According to the study of adsorption in HSE06 (starting from r²SCAN's structures), the (213) surface of Mo₅B₃ [I4/mcm, No. 140] has a HSE06 ΔE_ads(H) of -1.174 eV.

According to the study of adsorption in HSE06 (starting from r²SCAN's structures), the (112) surface of ZrCuGeAs [P4/nmm] has a HSE06 ΔE_ads(H) of -0.65 eV, an E_ads of OH (HSE06) of -1.321 eV and a HSE06 adsorption energy difference E_ads(H) − E_ads(OH) of 0.67 eV.

According to the study of adsorption in HSE06 (starting from r²SCAN's structures), the (311) surface of C15 ZrMo₂ [Fd3̄m, No. 227] has a HSE06 ΔE_ads(H) of -1.08 eV, a HSE06 ΔE_ads(Cl) of -2.75 eV and a hydrogen adsorption energy minus chlorine adsorption energy with the HSE06 hybrid functional of 1.67 eV.

According to the study of adsorption in HSE06 (starting from r²SCAN's structures), the (112̄0) surface of Ba₁₂CaAu₇ [R3̄, No. 148] has a HSE06 ΔE_ads(H) of -0.471 eV, an E_ads of CO (HSE06) of -1.03 eV and a HSE06 adsorption energy difference E_ads(H) − E_ads(CO) of 0.55 eV.

At the the study of adsorption in HSE06 (starting from r²SCAN's structures) level, the (100) surface of Nb₁₄S₅ [Pnma, No. 62] shows a HSE06 ΔE_ads(H) of -1.18 eV.

According to the study of adsorption in HSE06 (starting from r²SCAN's structures), the (010) surface of BaCaTi₂O₆ [Amm2, No. 38] (slab: large) has a HSE06 ΔE_ads(H) of 0.01 eV.